DFT results

With r²SCAN, we obtain for Zr₂(PO₄)₃ (space group R3̄c) a volume of the conventional unit cell (hexagonal axes) of 1593 Å³ and a number of formula units Z of 6.

Calculations on Ba3MgTa2O9 (space group P-3m1) with PET-MAD-S 1.6+D3(BJ) (machine-learned potential) yield a cell volume (15 atoms) of 203.3 Å³.

With r²SCAN, we obtain for the Ti-Mo-Pt-Al compound TiMoPt₂Al₄ (space group Pmmm) a cell volume (Z = 1) of 119.5 Å³ and a volume per atom of 14.94 Å³.

With r²SCAN, we obtain for Hf3Fe2Ni (space group P4/mmm) a conventional cell volume (Z = 1) of 92.51 Å³.

Calculations on Pr₅Ge₃C (space group P6₃/mcm) with r²SCAN yield a unit cell volume of 472.7 Å³, a number of atoms in the cell of 18 and a volume per atom of 26.26 Å³.

With PET-OMAD-S (machine-learned potential), we obtain for CsAgC2 (space group P42/mmc) a conventional cell volume of 235.5 Å³ and a number of formula units Z of 2.

Calculations on ordered BaZr₀.₅Ti₀.₅O₃ (space group P4mm) with GGA-PBEsol yield a unit-cell volume of 137.3 Å³ and a number of atoms in the cell of 10.

Calculations on the Sr-Mg-Bi compound SrMg₂Bi₂ (space group C2/m) with r²SCAN+rVV10 yield a unit cell volume of 314.6 Å³, a number of formula units Z of 2 and a volume per atom of 31.46 Å³.